Formula & Space group & Method & Magnetization M [μB per atom] \\
\hline
NbNiP & Pnma & DFT-r2SCAN & 0.00 \\
YMnGe (yttrium manganese germanide) & Pnma & r2SCAN+rVV10 & 0.00 \\
Ca₃In₂O₄ (calcium indium oxide) & P-3m1 & DFT-r2SCAN & 0.00 \\
Ag₂IrO₅ (silver iridium oxide) & C2/c & DFT-r2SCAN & 0.00 \\
ordered Zr₀.₂Ti₀.₈C & R-3m & DFT-r2SCAN & 0.00 \\
Eu4OCl6 & P63mc & r2SCAN+rVV10 & 2.55 \\
Rb2W3O9(TeO3) & P31c & r2SCAN+rVV10 & 0.00 \\
Cr-Mn-Ga compound Cr₂Mn₃Ga & P4/mmm & DFT-r2SCAN & 0.82 \\